First-principles data

tetragonal Ti4Ta3VN4 [I4mm] by GGA-PBEsol → unit cell volume (Z = 2) 290.6 Å³
monoclinic EuInBS3 [C2/m] by r²SCAN+rVV10 → unit cell volume (Z = 4) 576.7 Å³
cubic hafnium oxysulfide (HfOS) [P2_13] by r²SCAN+rVV10 → unit cell volume (Z = 4) 181.6 Å³, volume per atom 15.13 Å³
tetragonal Cu2ZnZrSe4 [I-42m] by r²SCAN → volume of the unit cell 369.7 Å³, number of atoms in the cell 16
MgAgAs-type ErNiSb by GGA-PBEsol → unit cell volume (12 atoms) 245.0 Å³
cubic PtBiSe [P2_13] by AM05 → cell volume V 273.6 Å³, number of formula units Z 4, volume per atom 22.80 Å³
hexagonal Ni2AgCuIn2 [P-6m2] by r²SCAN+rVV10 → unit-cell volume (Z = 1) 90.74 Å³, volume per atom 15.12 Å³
rhombohedral ordered ZnS0.75Te0.25 [R3m] by r²SCAN → cell volume (hexagonal axes, 24 atoms) 520.4 Å³